Simulation summary

At the r²SCAN level, beta-BeO (+2.4% biaxial strain in the (100) plane) shows a lowest optical phonon frequency at Γ (imaginary shown as negative) of 198.4 cm-1, an average lattice thermal conductivity at 300 K of 146.5 W/m·K, an in-plane (⊥ c) lattice thermal conductivity at 300 K of 116.2 W/m·K, a c-axis lattice thermal conductivity at 300 K of 207.1 W/m·K and a direction-averaged lattice contribution to the thermal conductivity at 300 K with every element isotopically pure of 147.6 W/m·K. Experimentally, unstrained BeO (bromellite, P63mc) has a thermal conductivity of 370 W/(m K) (in the basal plane). Experimentally, unstrained BeO (wurtzite, P63mc) has a thermal conductivity of 250 W/(m K) (ceramic).
According to GGA-PBEsol, a (001) film of AuBiO2 (about 12 Å thick (on the ordered crystal's own axes), with Y for the outermost Bi) has an electron affinity of 2.7 eV.
According to HSE, a V_Ti center in Ca4TiN4 [P-1, No. 2] has a (+4/+3) transition level above the valence band of 0.71 eV, a (+4/+3) transition level below the conduction band of 1.78 eV, a (−1/−2) double acceptor level above the valence band of 1.84 eV and a (−1/−2) double acceptor level below the conduction band of 0.64 eV.
At the r²SCAN level, a neutral Hf_Cu center in HfCu4Al [F-43m, No. 216] (48-atom cell) shows a DOS near EF (about ±0.4 eV) of 0.437 states/eV per atom.
At the r2SCAN+rVV10 level, C7H16AgN3O4 [P-1] shows a mean Bader charge on silver atoms of 0.51 e, a mean Bader charge on carbon atoms of 0.23 e, a mean Bader charge on oxygen atoms of -0.73 e, a mean Bader charge on nitrogen atoms of -0.45 e and a mean Bader charge on hydrogen atoms of 0.13 e.
According to r²SCAN, Pt2AuZn [P4/mmm, No. 123] has a Drude plasma energy ħΩ_p of 7.42 eV, a vF,rms of 9.59 ×10⁵ m/s, a ρλ of 8.93 ×10⁻¹⁶ Ω m², an ωp,min of 7.22 eV, a largest intraband plasma frequency of 7.52 eV and a ρλ product along the best axis of 8.31 ×10⁻¹⁶ Ω m².
At the r2SCAN+rVV10 with HSE06 band edges level, a F_Te center in In2Te3 [I4_1md, No. 109] (site 8b at 0 0.24 0.23, in the growth that favours it most) shows an energy of formation for net charge +1 with the electron chemical potential at the VBM of 0.44 eV and an energy of formation for net charge -1 with the electron chemical potential at the VBM of 2.11 eV.
According to r²SCAN, SrCa2(TeO3)3 [P2_1, No. 4] has a frequency of the strongest IR mode of 686 cm-1, an infrared intensity IIR of the strongest IR-active phonon of 1366 km/mol, an infrared intensity sum of 7663 km/mol and a highest infrared-active longitudinal optical mode frequency of 802 cm-1.
According to r2SCAN+U, FePdPt2O6 [Cmmm, No. 65] has a vibrational free energy F_vib at T = 50 K of 73 meV atom⁻¹, a vibrational free energy F_vib at T = 100 K of 72 meV atom⁻¹, a vibrational free energy F_vib at T = 200 K of 64 meV atom⁻¹, a vibrational free energy F_vib at T = 298 K of 49 meV atom⁻¹, a vibrational free energy F_vib at T = 600 K of -31 meV atom⁻¹ and a vibrational free energy F_vib at T = 1000 K of -191 meV atom⁻¹.
At the r²SCAN level, Al4SnO7 [Pmn2_1, No. 31] shows a maximum e33 over all directions of 1.02 C/m2, a maximum d33 over all directions of 11.2 pC/N, a max. piezo charge constant d (shear mode) of 8.1 pC/N, a magnitude of the piezoelectric charge constant under hydrostatic pressure of 11.5 pC/N, a longitudinal g_max of 181 mV m/N and a maximum k_t² of 18.5 %.
According to r2SCAN+D3(BJ), MgAlInS4 [P222, No. 16] has an εs of 8.
At the r2SCAN with spin–orbit coupling level, electrons in orthorhombic CuS [Cmcm] (remark: The undoped crystal's own electrons and holes change the coefficient by 10 μV/K or more up to 10²¹ per cm³ at 300 K, up to 10²¹ at 600 K and up to 10²¹ at 900 K, and the second set's often at heavier doping and lower temperature too. Those values, of which some even have their sign reversed, hang on the overlap, and on giving electrons and holes the same relaxation time. r2SCAN can close a real gap. HSE06 gives these bands no gap) shows a thermopower at 600 K for a doping level of 1e+18 cm⁻³ of 16 μV K⁻¹, a thermopower at 600 K for a doping level of 1e+19 cm⁻³ of 16 μV K⁻¹, a thermopower at 600 K for a doping level of 1e+20 cm⁻³ of 16 μV K⁻¹ and a thermopower at 600 K for a doping level of 1e+21 cm⁻³ of 18 μV K⁻¹.